Calculated properties

- zircon-type AmSiO₄: DFT (r2SCAN) (remark: the magnetic order is undecided) largest atomic moment 4.65 μB, magnetisation 0.77 T, lead of parallel spins over the best other order 0.0 meV per magnetic atom
- Ba₃In₃Ga (C2/m): DFT (r2SCAN) bulk modulus 27 GPa